Mn6SbO12 (space group R-3) by r2SCAN+U -> cell volume (hexagonal axes, 114 atoms) 1199 Å³
Cr-Rh-Pt compound Cr2Rh3Pt4 (space group C2/m) by PBEsol (remark: not the ground state) -> volume of the unit cell (Z = 2) 248.7 Å³, volume per atom 13.82 Å³